Calculated properties

At the r²SCAN level, the (0001) surface of NiSi64 in R-3m (no spin) (remark: may be polar) shows an E_surf of 1.64 J/m².
At the HSE06 level, the Ba-Mg-Au-Al compound BaMgAu2Al2 in #164 shows a lowest q = 0 optical phonon frequency ν_opt (minus sign if imaginary) of 58.90 cm-1.